CaZn11Ga (C2/m); r²SCAN; average Ca Bader charge: 1.34 e; average Zn Bader charge: -0.10 e; average Ga Bader charge: -0.25 e
Ge₃SeS₂ (P2₁/m), Sᵢ defect, in the growth that favours it most; r²SCAN+rVV10 with HSE06 band edges (remark: further charges may be stable); defect formation enthalpy with the Fermi energy at midgap: 1.30 eV
K₃Sr₂PaTe₆ (C2/m); r²SCAN shifted to the HSE06 gap + SOC; calculated absorption threshold measured from the band-gap energy: 0.03 eV; direct absorption onset at α = 10 μm⁻¹: 2.48 eV; direct contribution to the absorption coefficient at 589 nm: 0.00 per μm; limiting efficiency of a 0.5-micrometre-thick solar cell based on the direct absorption spectrum: 18.9 %
C₉H₁₁ClN₂O (P1̄); r²SCAN+rVV10; B/G: 3.29; longitudinal acoustic velocity: 3.66 km s⁻¹; sound velocity vT (shear mode): 1.70 km s⁻¹; average sound velocity: 1.92 km s⁻¹; TD: 268 K; theoretical minimum κL: 0.87 W/(m K)
NaTlBeF₄ (P2₁/m); r²SCAN+rVV10; thallium 6s occupation number per atom: 1.8; VBM-referenced center of mass of the occupied Tl 6s partial DOS: -1.50 eV; thallium 6p occupation number per atom: 0.4; VBM-referenced center of mass of the occupied Tl 6p partial DOS: -2.99 eV; fluorine 2p occupation number per atom: 5.7; VBM-referenced center of mass of the occupied F 2p partial DOS: -2.63 eV
LiMgGe (C2/c), no spin; r²SCAN; atomic volume: 17.4 Å³ per atom
Li3NbO4 (I4/mmm), at 4.5 GPa; HISS+SOC; calculated electronic band gap: 3.30 eV
C₁₈H₁₅Cl₃O₂ (P1̄); r²SCAN+rVV10 shifted to the HSE06 gap; long-wavelength index of refraction: 1.86; high-frequency dielectric constant: 3.48; index of refraction n for 589 nm light: 1.97; long-wavelength birefringence: 0.484; optical anisotropy Δn (589 nm): 0.610; Abbe number: 9.1